N<sub>2</sub>ScV [P6<sub>3</sub>/mmc] by DFT-r2SCAN => mean Bader charge (Sc) 1.80 e, mean Bader charge (V) 1.61 e, mean Bader charge (N) -1.71 e
Ca<sub>2</sub>Mn<sub>7</sub>P<sub>4</sub> [Pmn2<sub>1</sub>] by DFT-r2SCAN => mean Bader charge (Ca) 1.37 e, mean Bader charge (Mn) 0.47 e, mean Bader charge (P) -1.51 e
BaCoEr<sub>2</sub>O<sub>5</sub> [Immm] by r²SCAN+U => mean Bader charge (Ba) 1.54 e, mean Bader charge (Er) 2.14 e, mean Bader charge (Co) 1.31 e, mean Bader charge (O) -1.43 e
Zn2In [P63/mmc] by DFT-r2SCAN => mean Bader charge (Zn) -0.06 e, mean Bader charge (In) 0.11 e
VMnSi4 [C2/m] by DFT-r2SCAN => mean Bader charge (V) 0.83 e, mean Bader charge (Mn) 0.06 e, mean Bader charge (Si) -0.22 e
MgSb<sub>3</sub>Zn<sub>3</sub> [R-3] by DFT-r2SCAN => mean Bader charge (Mg) 1.58 e, mean Bader charge (Zn) 0.31 e, mean Bader charge (Sb) -0.83 e
Br<sub>2</sub>FSnTl [P2<sub>1</sub>/m] by r²SCAN+rVV10 => mean Bader charge (Tl) 0.78 e, mean Bader charge (Sn) 1.28 e, mean Bader charge (Br) -0.63 e, mean Bader charge (F) -0.79 e
B<sub>4</sub>Ru<sub>5</sub>Zn<sub>2</sub> [Pbam] by DFT-r2SCAN => mean Bader charge (Ru) -0.10 e, mean Bader charge (Zn) 0.61 e, mean Bader charge (B) -0.18 e
C20H16N6O8S2 [P-1] by r²SCAN+rVV10 => mean Bader charge (C) 0.33 e, mean Bader charge (H) 0.28 e, mean Bader charge (O) -0.89 e, mean Bader charge (N) -0.78 e, mean Bader charge (S) 0.36 e
CuTa<sub>5</sub> [C2/m] by DFT-r2SCAN => mean Bader charge (Ta) 0.17 e, mean Bader charge (Cu) -0.85 e
As<sub>6</sub>Ca<sub>12</sub>N [R-3] by r²SCAN+rVV10 => mean Bader charge (Ca) 1.34 e, mean Bader charge (As) -2.32 e, mean Bader charge (N) -2.20 e
AlCu<sub>4</sub>Pd<sub>5</sub> [P4/mmm] by DFT-r2SCAN => mean Bader charge (Pd) -0.58 e, mean Bader charge (Cu) 0.23 e, mean Bader charge (Al) 1.99 e
PRu<sub>2</sub>V [Cmcm] by DFT-r2SCAN => mean Bader charge (V) 1.19 e, mean Bader charge (Ru) -0.40 e, mean Bader charge (P) -0.39 e
AuS<sub>3</sub>ScSn [Pnma] by DFT-r2SCAN => mean Bader charge (Au) -0.01 e, mean Bader charge (Sc) 1.88 e, mean Bader charge (Sn) 1.16 e, mean Bader charge (S) -1.01 e
Pd<sub>2</sub>Zn [Pnma] by DFT-r2SCAN => mean Bader charge (Pd) -0.27 e, mean Bader charge (Zn) 0.53 e
Ba8NiPdAu2 [P2/m] by DFT-r2SCAN => mean Bader charge (Ba) 0.89 e, mean Bader charge (Ni) -1.74 e, mean Bader charge (Pd) -1.82 e, mean Bader charge (Au) -1.77 e